Calculated properties

## Be3Fe2Si6O18 (P6/mcc, #192)
r2SCAN+U results
net magnetic moment: 0.00 μB/formula unit

## chromium hydride CrH3 (Pm-3m, #221)
r2SCAN results
remark: another spin order may be lower
net moment: 2.70 μB/formula unit

## KMn3Fe2O8(OH)3 (Cmc21, #36)
r2SCAN+U results
net magnetisation: 0.00 μB per formula unit

## Mg3SbAs (R3m, #160)
r2SCAN+rVV10 results
total magnetic moment per formula unit: 0.00 μB

## strontium iron tantalum oxide Sr2FeTaO6 (P4/mmm, #123)
PBEsol results
remark: other calculations of this phase find no net moment
total magnetic moment: 3.48 μB/formula unit

## Al15C8SbS8 (C2)
r2SCANh results
magnetic moment per formula unit: 0.00 μB

## cesium chromium vanadium chloride CsCrVCl6 (P3m1, #156)
r2SCAN+U results
net magnetisation: 0.00 μB per formula unit

## Fe2GaAl (P4/mmm)
r2SCAN results
remark: other calculations of this phase find no net moment
total spin moment per formula unit: 3.93 μB

## Al32GeSi15Te16 (P-4, #81)
HSEsol results
total magnetic moment: 0.00 μB/formula unit

## Lu-Ru compound LuRu2 (Fd-3m, #227)
r2SCAN results
net magnetisation: 0.30 μB per formula unit

## rubidium silver selenide Rb2AgSe2 (I4/mmm, #139)
r2SCAN+rVV10 results
total spin moment per formula unit: 0.00 μB

## Pb4Os6O19 (I23)
r2SCAN results
magnetic moment per formula unit: 0.00 μB

## MgMnSb (P4/nmm)
r2SCAN results
magnetic moment: 0.00 μB/formula unit

## CuRu2OI6 (P2/c, #13)
r2SCAN+rVV10 results
remark: the magnetic order is undecided
total spin moment per formula unit: 0.83 μB

## ThSn (Fm-3m)
r2SCAN results
net moment: 0.00 μB/formula unit

## VSO4 (Cmcm, #63)
r2SCAN+U results
net magnetic moment: 0.00 μB per formula unit

## Cs3AsCl6 (R-3c, #167)
r2SCAN+rVV10 results
total magnetic moment per formula unit: 0.00 μ_B

## filled skutterudite LaOs4Sb12
r2SCAN+D3 results
magnetic moment: 0.00 μB per formula unit

## K2Ga6Ge (P6/m)
PBE results
magnetic moment: 0.00 μB per formula unit

## In2GeSe5 (Cmce, #64)
r2SCAN+rVV10 results
net moment per formula unit: 0.00 μB

## cesium titanium oxide Cs23Ti12O35 (P1, #1)
HSE06 results
remark: the magnetic order is undecided
total magnetic moment: 1.00 μB per formula unit

## Te2SO7 (Pmn21)
r2SCAN+D4 results
magnetic moment per formula unit: 0.00 μB

## Sr-Au-Ni-Sn compound SrAuNiSn2 (P4/nmm, #129)
PBE results
total magnetic moment per formula unit: 0.00 μB

## orthorhombic Ca2Si (Pnma, #62)
HSE06 results
total spin moment per formula unit: 0.00 μB